{"formula": "Y4SbSe2", "sg": "Cmcm", "xc": "r2SCAN+rVV10", "dip position in the reflection spectrum [nm]": 430, "R_min at the reflectivity dip [%]": 27}
{"formula": "AlBiO₃", "sg": "P2₁/c", "xc": "r2SCAN", "calculated band gap [eV]": 3.41}
{"formula": "crystalline Ag₃Ni/HfO₂ interface", "xc": "r2SCAN", "remark": "a learned potential made the glass; this method failed its lab check", "effective work function [eV]": 4.373}
{"formula": "ordered AgIn₀.₅Ga₀.₅Te₂(1 1 0)", "sg": "I4̄", "case": "top layer AgGaTe₂, then Te, from the bulk band edges", "xc": "HSE06", "surface ionization potential [eV]": 5.46}